First-principles data

| crystal | space group | system | functional | remark | direction-averaged hole mass m_h (harmonic mean) [m0] |
|---|---|---|---|---|---|
| MgN₃PZn | Cm, no. 8 | periodic 1/1 multilayer | PBEsol | - | 1.052 |
| CdHg2SSe2 | Imm2 | - | LAK | doubtful: the gap is so narrow that the bands may be inverted | 0.075 |
| GeO₆PbTe | P312, no. 149 | - | mBJ | - | 0.712 |
| HfLaNaO₄ | P4/nmm, no. 129 | - | r2SCAN+D3(BJ) | doubtful | 6.718 |